{"formula": "In₄B₆O₁₅", "sg": "R3", "xc": "r2SCAN", "mean Bader basin volume (In) [Å³]": 11.6, "mean Bader basin volume (B) [Å³]": 1.6, "mean Bader basin volume (O) [Å³]": 15.9}
{"formula": "Ga₂Zn₃Ni₃", "sg": "Pmmm", "xc": "PBEsol+DMFT", "largest lasting moment of a d shell in the paramagnet [μB]": 0.059, "largest instantaneous moment of a d shell [μB]": 0.939, "mass enhancement of the quasiparticles": 1.204}
{"formula": "CuSeO₄", "sg": "P2₁/m", "xc": "r2SCAN", "energy above hull [meV/atom]": 13, "cohesive energy [eV/atom]": 3.64, "density [g/cm³]": 4.69}
{"formula": "SrIr6SiAs3", "sg": "P-6m2", "xc": "r2SCAN", "interband ε2 (0.5 eV)": 60, "interband ε2 (0.75 eV)": 35, "interband ε2 (1 eV)": 24, "interband ε2 (1.25 eV)": 14, "interband ε2 (1.5 eV)": 14, "interband ε2 (2 eV)": 18}